First-principles data

tetragonal niobium monoarsenide in I41md ((100) in-plane biaxial strain of +2.4%, no out-of-plane cell relaxation) was studied in SOGGA11, where its softest optical mode frequency at q = 0 (negative if unstable) equals 130.8 cm^-1.
Within r2SCAN+rVV10, trigonal ordered Cs1.5Li0.5MgBr4 in P-3m1 is found to have a mean atoms-in-molecules (AIM) charge on Cs of 0.86 e, a mean atoms-in-molecules (AIM) charge on Li of 0.92 e, a mean atoms-in-molecules (AIM) charge on Mg of 1.69 e and a mean atoms-in-molecules (AIM) charge on Br of -0.86 e.
Within r²SCAN, rhombohedral Pd3PtAg3 intermetallic in R-3 is found to have a mean atoms-in-molecules (AIM) basin volume for Pd of 15.7 Å^3, a mean atoms-in-molecules (AIM) basin volume for Pt of 18.1 Å^3 and a mean atoms-in-molecules (AIM) basin volume for Ag of 15.3 Å^3.
The (101) surface of La2SbO2 in I4/mmm (11.5 Å film) was studied in HSE (remark: doubtful: the cells may differ in a second way, such as a distortion that only some of them made, so their differences needn't come from the stated change), where its work function Φ equals 1.97 eV.